[r2SCAN] Zr2IrAl3 (space group R-3m) (remark: metallic, and in good metals electrons carry most of the heat): K/G = 1.57, longitudinal sound velocity vL = 6.23 km s⁻¹, transverse wave speed cT = 3.66 km s⁻¹, average acoustic velocity = 4.05 km s⁻¹, Debye temp. = 469 K, theoretical minimum κL = 1.1 W/m·K
[r2SCAN] CaMnFeC2 (space group I-4m2) (remark: metallic, and in good metals electrons carry most of the heat): K/G = 2.13, longitudinal sound velocity vL = 6.34 km s⁻¹, transverse wave speed cT = 3.41 km s⁻¹, average acoustic velocity = 3.80 km s⁻¹, Debye temp. = 494 K, theoretical minimum κL = 1.4 W/m·K
[r2SCAN+rVV10] Y4IrTeSe2 (space group P2/m) (remark: metallic, and in good metals electrons carry most of the heat): K/G = 1.83, longitudinal sound velocity vL = 4.21 km s⁻¹, transverse wave speed cT = 2.36 km s⁻¹, average acoustic velocity = 2.63 km s⁻¹, Debye temp. = 266 K, theoretical minimum κL = 0.57 W/m·K
[r2SCAN+U+rVV10] CdI2-type TiCl2: K/G = 1.79, longitudinal sound velocity vL = 3.63 km s⁻¹, transverse wave speed cT = 2.05 km s⁻¹, average acoustic velocity = 2.28 km s⁻¹, Debye temp. = 239 K, theoretical minimum κL = 0.53 W/m·K
[r2SCAN+U] TmCrO3 (space group Pnma): K/G = 1.96, longitudinal sound velocity vL = 6.56 km s⁻¹, transverse wave speed cT = 3.62 km s⁻¹, average acoustic velocity = 4.03 km s⁻¹, Debye temp. = 546 K, theoretical minimum κL = 1.6 W/m·K
[r2SCAN] YFeCoP2 (space group I-4m2) (remark: metallic, and in good metals electrons carry most of the heat): K/G = 1.57, longitudinal sound velocity vL = 6.29 km s⁻¹, transverse wave speed cT = 3.69 km s⁻¹, average acoustic velocity = 4.09 km s⁻¹, Debye temp. = 506 K, theoretical minimum κL = 1.3 W/m·K
[r2SCAN] HfNb8B12 (space group Immm) (remark: metallic, and in good metals electrons carry most of the heat): K/G = 1.27, longitudinal sound velocity vL = 8.51 km s⁻¹, transverse wave speed cT = 5.27 km s⁻¹, average acoustic velocity = 5.82 km s⁻¹, Debye temp. = 789 K, theoretical minimum κL = 2.2 W/m·K
[r2SCAN] Nb4SiBi2 (space group I4/mcm) (remark: metallic, and in good metals electrons carry most of the heat): K/G = 1.65, longitudinal sound velocity vL = 4.72 km s⁻¹, transverse wave speed cT = 2.73 km s⁻¹, average acoustic velocity = 3.03 km s⁻¹, Debye temp. = 332 K, theoretical minimum κL = 0.77 W/m·K
[r2SCAN] La2ZnAl2 (space group C2/m): K/G = 1.74, longitudinal sound velocity vL = 4.25 km s⁻¹, transverse wave speed cT = 2.43 km s⁻¹, average acoustic velocity = 2.70 km s⁻¹, Debye temp. = 272 K, theoretical minimum κL = 0.58 W/m·K
[r2SCAN+U] MnPtSnO6 (space group P42nm): K/G = 2.93, longitudinal sound velocity vL = 6.47 km s⁻¹, transverse wave speed cT = 3.14 km s⁻¹, average acoustic velocity = 3.53 km s⁻¹, Debye temp. = 475 K, theoretical minimum κL = 1.5 W/m·K
[r2SCAN+U] Rb2NiF6 (space group Fm-3m): K/G = 2.16, longitudinal sound velocity vL = 3.06 km s⁻¹, transverse wave speed cT = 1.64 km s⁻¹, average acoustic velocity = 1.83 km s⁻¹, Debye temp. = 214 K, theoretical minimum κL = 0.54 W/m·K
[r2SCAN] Ca2ZnMoO6 (space group P21/c): K/G = 2.29, longitudinal sound velocity vL = 7.12 km s⁻¹, transverse wave speed cT = 3.74 km s⁻¹, average acoustic velocity = 4.18 km s⁻¹, Debye temp. = 550 K, theoretical minimum κL = 1.6 W/m·K
[r2SCAN] Bi2O2(SeO4) (space group Ccce): K/G = 2.62, longitudinal sound velocity vL = 4.58 km s⁻¹, transverse wave speed cT = 2.30 km s⁻¹, average acoustic velocity = 2.58 km s⁻¹, Debye temp. = 319 K, theoretical minimum κL = 0.88 W/m·K
[r2SCAN+rVV10] BiBr3 (space group C2/m): K/G = 1.91, longitudinal sound velocity vL = 1.95 km s⁻¹, transverse wave speed cT = 1.08 km s⁻¹, average acoustic velocity = 1.20 km s⁻¹, Debye temp. = 109 K, theoretical minimum κL = 0.21 W/m·K
[r2SCAN] Ag2CuSiSe4 (space group I-4) (remark: metallic, and in good metals electrons carry most of the heat): K/G = 4.78, longitudinal sound velocity vL = 3.75 km s⁻¹, transverse wave speed cT = 1.52 km s⁻¹, average acoustic velocity = 1.72 km s⁻¹, Debye temp. = 179 K, theoretical minimum κL = 0.46 W/m·K
[r2SCAN] HfZr5In3 (space group P63/mcm) (remark: metallic, and in good metals electrons carry most of the heat): K/G = 2.05, longitudinal sound velocity vL = 4.63 km s⁻¹, transverse wave speed cT = 2.52 km s⁻¹, average acoustic velocity = 2.81 km s⁻¹, Debye temp. = 297 K, theoretical minimum κL = 0.68 W/m·K
[r2SCAN] Y2Zn3Sn3 (space group Pmmm) (remark: metallic, and in good metals electrons carry most of the heat): K/G = 2.11, longitudinal sound velocity vL = 3.97 km s⁻¹, transverse wave speed cT = 2.14 km s⁻¹, average acoustic velocity = 2.39 km s⁻¹, Debye temp. = 254 K, theoretical minimum κL = 0.59 W/m·K
[r2SCAN+rVV10] MgSn3Se4 (space group R-3m) (remark: metallic, and in good metals electrons carry most of the heat): K/G = 1.90, longitudinal sound velocity vL = 4.18 km s⁻¹, transverse wave speed cT = 2.32 km s⁻¹, average acoustic velocity = 2.59 km s⁻¹, Debye temp. = 262 K, theoretical minimum κL = 0.57 W/m·K
[r2SCAN] CaMg3Ag4 (space group P4/mmm) (remark: metallic, and in good metals electrons carry most of the heat): K/G = 2.36, longitudinal sound velocity vL = 4.02 km s⁻¹, transverse wave speed cT = 2.09 km s⁻¹, average acoustic velocity = 2.34 km s⁻¹, Debye temp. = 257 K, theoretical minimum κL = 0.62 W/m·K
[r2SCAN+rVV10] Tl2BiP2S7 (space group C2/c): K/G = 2.30, longitudinal sound velocity vL = 2.66 km s⁻¹, transverse wave speed cT = 1.39 km s⁻¹, average acoustic velocity = 1.56 km s⁻¹, Debye temp. = 158 K, theoretical minimum κL = 0.35 W/m·K
[r2SCAN+rVV10] CaInP (space group P4/nmm) (remark: metallic, and in good metals electrons carry most of the heat): K/G = 1.60, longitudinal sound velocity vL = 4.60 km s⁻¹, transverse wave speed cT = 2.68 km s⁻¹, average acoustic velocity = 2.98 km s⁻¹, Debye temp. = 301 K, theoretical minimum κL = 0.64 W/m·K
[r2SCAN] LiGdP4O12 (space group C2/c): K/G = 1.62, longitudinal sound velocity vL = 5.54 km s⁻¹, transverse wave speed cT = 3.22 km s⁻¹, average acoustic velocity = 3.57 km s⁻¹, Debye temp. = 459 K, theoretical minimum κL = 1.2 W/m·K
[r2SCAN] Ca2Ir2Zn3Ga (space group Cm) (remark: metallic, and in good metals electrons carry most of the heat): K/G = 2.16, longitudinal sound velocity vL = 3.37 km s⁻¹, transverse wave speed cT = 1.80 km s⁻¹, average acoustic velocity = 2.02 km s⁻¹, Debye temp. = 225 K, theoretical minimum κL = 0.55 W/m·K
[r2SCAN+rVV10] Ba3Sn2Sb2 (space group C2/m): K/G = 1.86, longitudinal sound velocity vL = 3.26 km s⁻¹, transverse wave speed cT = 1.83 km s⁻¹, average acoustic velocity = 2.03 km s⁻¹, Debye temp. = 180 K, theoretical minimum κL = 0.34 W/m·K
[r2SCAN] CaAgAl2 (space group R-3m) (remark: metallic, and in good metals electrons carry most of the heat): K/G = 1.58, longitudinal sound velocity vL = 5.57 km s⁻¹, transverse wave speed cT = 3.26 km s⁻¹, average acoustic velocity = 3.62 km s⁻¹, Debye temp. = 396 K, theoretical minimum κL = 0.91 W/m·K
[r2SCAN] CoPTe (space group Pca21): K/G = 1.21, longitudinal sound velocity vL = 5.99 km s⁻¹, transverse wave speed cT = 3.75 km s⁻¹, average acoustic velocity = 4.13 km s⁻¹, Debye temp. = 481 K, theoretical minimum κL = 1.1 W/m·K
[r2SCAN+rVV10] C10H18CdN4O8 (space group C2/m): K/G = 2.85, longitudinal sound velocity vL = 4.24 km s⁻¹, transverse wave speed cT = 2.07 km s⁻¹, average acoustic velocity = 2.33 km s⁻¹, Debye temp. = 336 K, theoretical minimum κL = 1.1 W/m·K
[r2SCAN+rVV10] GdZrSb (space group I4/mmm) (remark: metallic, and in good metals electrons carry most of the heat): K/G = 2.04, longitudinal sound velocity vL = 4.19 km s⁻¹, transverse wave speed cT = 2.28 km s⁻¹, average acoustic velocity = 2.54 km s⁻¹, Debye temp. = 257 K, theoretical minimum κL = 0.56 W/m·K
[r2SCAN+U] Rb2MnCl2F2 (space group I4/mmm): K/G = 2.08, longitudinal sound velocity vL = 3.74 km s⁻¹, transverse wave speed cT = 2.02 km s⁻¹, average acoustic velocity = 2.26 km s⁻¹, Debye temp. = 238 K, theoretical minimum κL = 0.54 W/m·K
[r2SCAN] Nd3Si2S8Br (space group C2/c): K/G = 2.66, longitudinal sound velocity vL = 4.34 km s⁻¹, transverse wave speed cT = 2.17 km s⁻¹, average acoustic velocity = 2.44 km s⁻¹, Debye temp. = 253 K, theoretical minimum κL = 0.59 W/m·K
[r2SCAN] TaMoGaC (space group P-3m1) (remark: metallic, and in good metals electrons carry most of the heat): K/G = 1.92, longitudinal sound velocity vL = 5.69 km s⁻¹, transverse wave speed cT = 3.16 km s⁻¹, average acoustic velocity = 3.52 km s⁻¹, Debye temp. = 438 K, theoretical minimum κL = 1.2 W/m·K
[r2SCAN+U] FeAlO3 (space group R-3): K/G = 1.98, longitudinal sound velocity vL = 9.18 km s⁻¹, transverse wave speed cT = 5.05 km s⁻¹, average acoustic velocity = 5.62 km s⁻¹, Debye temp. = 794 K, theoretical minimum κL = 2.4 W/m·K